| Crystal | Symmetry | Case | Theory | Remark | Result |
|---|---|---|---|---|---|
| θ-TaN | P6̄m2 | - | r2SCAN | - | mean Bader charge on tantalum atoms 1.66 e; mean Bader charge on nitrogen atoms -1.66 e |
| Zr3ZnAl2 | P4/mmm | - | r2SCAN | - | calculated bandgap 0.00 eV |
| wurtzite AlN | P63mc | Hf on Al's site next to Hf on Al's site | HSE06 | another spin is within 0.1 eV | defect magnetic moment μ in the q = 0 state 2 μ_B |
| ScHf2NiCu2Al3 | Amm2 | - | r2SCAN | - | second-order elastic constant C44 68.7 GPa; second-order elastic constant C55 108 GPa; second-order elastic constant C66 104 GPa |
| CaTcF₆ | P312 | - | GAM | - | calculated bandgap 0.00 eV |
| SrBeAsH | P3m1 | - | r²SCAN-L | - | mean atomic volume 16.3 Å³ per atom |
| Pnma Sr3GeO(100) on F-43m InP(110) | - | - | r²SCAN+rVV10 | - | separation work 1.30 J m-2; shortest distance across the interface 2.57 Å |
| CuMg(SeO3)2 | C2/m | - | r²SCAN+U | - | maximum sphere-projected spin moment 0.68 μ_B |
| Co3Ir | Pnma | - | r2SCAN | - | iridium site moment 0.56 μ_B |
| Hf2FePdSb2 | I-42d | electrons | r²SCAN with spin–orbit coupling | The undoped crystal's own electrons and holes change the coefficient by 10 μV/K or more up to 10¹⁹ per cm³ at 900 K, and the second set's often at heavier doping and lower temperature too. Those values hang on the gap, and on giving electrons and holes the same relaxation time. HSE06 gives these bands a gap of 1.20 eV | Seebeck coefficient at 300 K and a carrier concentration of 1e+18 cm⁻³ -552 μV/K; Seebeck coefficient at 300 K and a carrier concentration of 1e+19 cm⁻³ -356 μV/K; Seebeck coefficient at 300 K and a carrier concentration of 1e+20 cm⁻³ -174 μV/K; Seebeck coefficient at 300 K and a carrier concentration of 1e+21 cm⁻³ -65 μV/K |
| Na2ZnRh2O6 | C2/m | - | HSE06 | - | calculated direct band gap 1.43 eV |
| FeTiRuO6 | P-31c | - | r²SCAN+U shifted to the HSE06 gap | - | calculated absorption onset relative to the band gap 0.49 eV; direct absorption onset at α = 10 μm⁻¹ 2.71 eV; direct optical absorption coefficient α at λ = 589 nm 0.00 per μm; theoretical maximum power conversion efficiency of a 0.5 μm thick solar cell from direct absorption 10.7 % |
| LaYCu₄ | Immm | - | r2SCAN | - | unscreened Drude ħω_p 4.46 eV; smallest eigenvalue of the unscreened plasma frequency tensor 3.30 eV; lowest bulk plasmon energy 11.96 eV; plasmonic quality factor −ε1/ε2 at 633 nm 1.6; fraction of incident sunlight absorbed by an opaque specimen 30 %; daylight transmittance of a 10 nm film 50 % |
| Mg2Zn3Ga4 | Fmmm | (110) surface, 8.8 Å film | HISS | doubtful: it includes the strain energy of another functional's geometry | surface energy σ 0.66 J m-2 |
| Al(IO₃)₃ | P6₃ | - | r2SCAN | - | incompressibility 40 GPa |
| CaIrO3-type MgGeO₃ | - | Li on the Mg site (Li(Mg)) | HSE06 | further charges may be stable | charge-state transition level (+/0) referenced to the VBM 0.07 eV; charge-state transition level (+/0) under the CBM 4.66 eV; charge-state transition level (0/−) referenced to the VBM 0.84 eV; charge-state transition level (0/−) under the CBM 3.89 eV |
| Ti₄ON₃ | Pm3̄m | T/K = 600 | r2SCAN | - | cubic anharmonicity of the forces at classical thermal amplitudes as a percentage of the harmonic term 19; percent of heat-carrying phonon scattering due to four-phonon processes 40; percentage contribution of tunneling to thermal conductivity 2 |
| RbGeBr₃ | Pna2₁ | - | r²SCAN+rVV10 | - | formation energy relative to the convex hull 0.0 meV atom⁻¹; E_coh 3.05 eV atom⁻¹; mass per unit volume 3.90 g cm⁻³ |
| Ba₂CaAlGe₂ | Ibam | - | r2SCAN | - | main component Vzz of the EFG tensor at Ge -8.85 ×10²¹ V/m²; EFG asymmetry parameter η at the Ge site 0.37; magnitude of CQ(Ge) 42.0 MHz; highest zero-field quadrupole resonance frequency of the Ge nuclei 6.92 MHz |
| Sr₄CoRuO₈ | Cmmm | - | r²SCAN+U | - | 3d-projected electron count per Co site in the occupied bands 6.8; mean energy of the filled cobalt 3d states measured from the valence band edge -5.07 eV; 4d-projected electron count per Ru site in the occupied bands 5.6; mean energy of the filled ruthenium 4d states measured from the valence band edge -4.24 eV; 2p-projected electron count per O site in the occupied bands 5.2; mean energy of the filled oxygen 2p states measured from the valence band edge -2.51 eV |
| AlTi₄Te₈ | F4̄3m | - | r²SCAN with spin–orbit coupling | - | μ_orb of Ti (spins ∥ [1 1̄ 1̄]) -0.002 μ_B; μ_orb of Ti (spins ∥ [110]) -0.016 μ_B |
| Mo₄PdSi₅ | P4/mmm | - | r2SCAN | - | mean atomic volume 13.9 Å³ per atom |
| cubic CsPbCl₃ | Pm3̄m | - | SCAN | - | heat of formation -1.73 eV atom⁻¹ |
| YAgSe₂ | P2/m | - | MACE-MPA-0 (machine-learned potential) | - | incompressibility 41 GPa |
| InAl3As4 | P-43m | electrons | HSE06 with spin–orbit coupling | - | Seebeck coefficient at 300 K and a carrier concentration of 1e+18 cm⁻³ -478 μV/K; Seebeck coefficient at 300 K and a carrier concentration of 1e+19 cm⁻³ -284 μV/K; Seebeck coefficient at 300 K and a carrier concentration of 1e+20 cm⁻³ -119 μV/K; Seebeck coefficient at 300 K and a carrier concentration of 1e+21 cm⁻³ -39 μV/K |
| DySCl | P2₁/c | - | r²SCAN shifted to the HSE06 gap | 4f levels left out | direct absorption onset at α = 1 μm⁻¹ 3.90 eV; calculated absorption onset relative to the band gap 0.14 eV; direct absorption onset at α = 10 μm⁻¹ 3.99 eV; direct optical absorption coefficient α at λ = 589 nm 0.00 per μm; theoretical maximum power conversion efficiency of a 0.5 μm thick solar cell from direct absorption 0.1 % |
| Sr₂CuO₂I | R3̄m | - | HSE06 | - | calculated direct band gap 4.11 eV; calculated fundamental gap including spin–orbit effects 3.77 eV; calculated minimum direct band gap with spin-orbit coupling 3.99 eV |
| ZrTiPd | I4mm | - | r2SCAN | - | shear elastic modulus 43.3 GPa; Young's modulus 117 GPa; negative ratio of transverse to axial strain 0.36; mass per unit volume 7.55 g cm⁻³; bulk modulus 137 GPa; universal anisotropy factor AU 2.5 |
| Zn₄SeS₃ | P4̄3m | S on the Zn site (S(Zn)) | r²SCAN with HSE06 band edges | - | number of unpaired spins in charge state +2 0.00; number of unpaired spins in charge state +1 1; number of unpaired spins in charge state 0 0.00; number of unpaired spins in charge state -1 1; number of unpaired spins in charge state -2 0.00 |
| Ba₂PI | R3̄m | - | r²SCAN+rVV10 | - | second-order elastic constant C11 53.8 GPa; second-order elastic constant C12 16.8 GPa; second-order elastic constant C13 20.5 GPa; second-order elastic constant C33 43.5 GPa; second-order elastic constant C44 19.7 GPa; second-order elastic constant C14 7.8 GPa |
| Hf₆FeSn₂ | P6̄2m | - | r²SCAN with spin–orbit coupling | - | orbital magnetic moment of iron with spins along the a axis 0.035 μ_B |
| C₄H₁₄F₆N₂O₆P₂U₂ | P2₁/c | - | r²SCAN+rVV10 | - | B/G 2.29; vl 4.19 km/s; shear wave velocity 2.20 km/s; average elastic wave velocity vm 2.46 km/s; Debye temperature 345 K; minimum lattice thermal conductivity κ_min 1.1 W m-1 K-1 |